Crystal	Space group	Theory	Result
CaY6Se8	Fm-3m	r2SCAN+rVV10	unit cell volume 1505 Å³; number of atoms in the cell 60; volume per atom 25.08 Å³
Pt5B	I4/mmm	DFT-PBE	unit cell volume (12 atoms) 176.2 Å³
Li5HS2	P6_3/mmc	DFT-PBE	unit cell volume (16 atoms) 232.6 Å³; volume per atom 14.54 Å³
La3Ag3As4	R-3m	r2SCAN+rVV10	unit cell volume (hexagonal axes, Z = 3) 726.3 Å³
PtPdCo2	Cmmm	DFT-PBEsol	unit cell volume 102.5 Å³; number of formula units Z 2
Ti2WO6	P42/mnm	DFT-r2SCAN	unit cell volume 192.6 Å³; number of atoms in the cell 18
Sn3Sb	I-42d	DFT-r2SCAN	unit cell volume 448.6 Å³; number of atoms in the cell 16; volume per atom 28.04 Å³
NbRh	Cmmm	r2SCAN+D3(BJ)	unit cell volume 124.0 Å³; number of formula units Z 4; volume per atom 15.50 Å³
Ti4Re2O	Fd-3m	DFT-r2SCAN	unit cell volume 1583 Å³; number of formula units Z 16; volume per atom 14.13 Å³
magnesium metagermanate	C2/m	DFT-r2SCAN	unit cell volume (Z = 4) 216.8 Å³
YNbGe	P4/nmm	DFT-r2SCAN	unit cell volume (Z = 2) 127.4 Å³
Cr3TeBr6Cl	P3m1	r2SCAN+rVV10	unit cell volume 285.8 Å³; number of atoms in the cell 11; volume per atom 25.98 Å³
Ta3NbC4	C2/m	PET-MAD-S 1.6 (machine-learned potential)	unit cell volume 178.3 Å³; number of formula units Z 2; volume per atom 11.15 Å³
SrCuO2	Cmcm	SevenNet-0 (machine-learned potential)	unit cell volume (16 atoms) 220.9 Å³; volume per atom 13.81 Å³
Cd6ZnS2Se5	R3m	DFT (LDA)	unit cell volume (hexagonal axes, Z = 3) 1082 Å³
diamond cubic silicon	Fd-3m	DFT-r2SCAN	unit cell volume 161.8 Å³; number of atoms in the cell 8